LaLuO3 (R-3), electrons in the conduction band / HSE06+SOC / Seebeck coefficient at 600 K (doping 1e+18 per cm³) -528 μV/K / Seebeck coefficient at 600 K (doping 1e+19 per cm³) -334 μV/K / Seebeck coefficient at 600 K (doping 1e+20 per cm³) -166 μV/K / Seebeck coefficient at 600 K (doping 1e+21 per cm³) -99 μV/K
CaZr4O9 (C2/m), holes / HSE06+SOC / Seebeck coefficient at 600 K (doping 1e+18 per cm³) 725 μV/K / Seebeck coefficient at 600 K (doping 1e+19 per cm³) 527 μV/K / Seebeck coefficient at 600 K (doping 1e+20 per cm³) 334 μV/K / Seebeck coefficient at 600 K (doping 1e+21 per cm³) 175 μV/K
monoclinic ZnP2, holes / HSE06+SOC / Seebeck coefficient at 600 K (doping 1e+18 per cm³) 590 μV/K / Seebeck coefficient at 600 K (doping 1e+19 per cm³) 392 μV/K / Seebeck coefficient at 600 K (doping 1e+20 per cm³) 202 μV/K / Seebeck coefficient at 600 K (doping 1e+21 per cm³) 65 μV/K
CaGa2 (P6_3/mmc), electrons in the conduction band / HSE06+SOC / Seebeck coefficient at 600 K (doping 1e+18 per cm³) -21 μV/K / Seebeck coefficient at 600 K (doping 1e+19 per cm³) -21 μV/K / Seebeck coefficient at 600 K (doping 1e+20 per cm³) -23 μV/K / Seebeck coefficient at 600 K (doping 1e+21 per cm³) -35 μV/K
BPS4 (I222), electrons in the conduction band / r2SCAN+SOC / Seebeck coefficient at 600 K (doping 1e+18 per cm³) -643 μV/K / Seebeck coefficient at 600 K (doping 1e+19 per cm³) -445 μV/K / Seebeck coefficient at 600 K (doping 1e+20 per cm³) -250 μV/K / Seebeck coefficient at 600 K (doping 1e+21 per cm³) -88 μV/K
TiSnO4 (I41md), electrons / r2SCAN+SOC / Seebeck coefficient at 600 K (doping 1e+18 per cm³) -610 μV/K / Seebeck coefficient at 600 K (doping 1e+19 per cm³) -412 μV/K / Seebeck coefficient at 600 K (doping 1e+20 per cm³) -222 μV/K / Seebeck coefficient at 600 K (doping 1e+21 per cm³) -80 μV/K
Zn3BeSe4 (P-43m), holes / HSE06+SOC / Seebeck coefficient at 600 K (doping 1e+18 per cm³) 614 μV/K / Seebeck coefficient at 600 K (doping 1e+19 per cm³) 417 μV/K / Seebeck coefficient at 600 K (doping 1e+20 per cm³) 228 μV/K / Seebeck coefficient at 600 K (doping 1e+21 per cm³) 91 μV/K
Ca2(CO3)F2 (Pbcn), electrons in the conduction band / r2SCAN+SOC / Seebeck coefficient at 600 K (doping 1e+18 per cm³) -788 μV/K / Seebeck coefficient at 600 K (doping 1e+19 per cm³) -590 μV/K / Seebeck coefficient at 600 K (doping 1e+20 per cm³) -391 μV/K / Seebeck coefficient at 600 K (doping 1e+21 per cm³) -193 μV/K
Ba5Bi2OTe (P4/mmm), electrons in the conduction band / r2SCAN+SOC (remark: The undoped crystal's own electrons and holes change the coefficient by 10 μV/K or more up to 10¹⁹ per cm³ at 600 K and up to 10¹⁹ at 900 K, and the second set's often at heavier doping and lower temperature too. Those values, of which some even have their sign reversed, hang on the gap, and on giving electrons and holes the same relaxation time. r2SCAN usually makes a gap too narrow) / Seebeck coefficient at 600 K (doping 1e+18 per cm³) -64 μV/K / Seebeck coefficient at 600 K (doping 1e+19 per cm³) -236 μV/K / Seebeck coefficient at 600 K (doping 1e+20 per cm³) -125 μV/K / Seebeck coefficient at 600 K (doping 1e+21 per cm³) -74 μV/K
ZnWN2 (P63/mmc), electrons / HSE06+SOC / Seebeck coefficient at 600 K (doping 1e+18 per cm³) -641 μV/K / Seebeck coefficient at 600 K (doping 1e+19 per cm³) -444 μV/K / Seebeck coefficient at 600 K (doping 1e+20 per cm³) -250 μV/K / Seebeck coefficient at 600 K (doping 1e+21 per cm³) -93 μV/K
Ba3Sc2TeO9 (P6_3mc), holes / r2SCAN+SOC / Seebeck coefficient at 600 K (doping 1e+18 per cm³) 769 μV/K / Seebeck coefficient at 600 K (doping 1e+19 per cm³) 571 μV/K / Seebeck coefficient at 600 K (doping 1e+20 per cm³) 376 μV/K / Seebeck coefficient at 600 K (doping 1e+21 per cm³) 203 μV/K
CsMgI3 (P6_3/mmc), holes / r2SCAN+SOC / Seebeck coefficient at 600 K (doping 1e+18 per cm³) 709 μV/K / Seebeck coefficient at 600 K (doping 1e+19 per cm³) 511 μV/K / Seebeck coefficient at 600 K (doping 1e+20 per cm³) 318 μV/K / Seebeck coefficient at 600 K (doping 1e+21 per cm³) 152 μV/K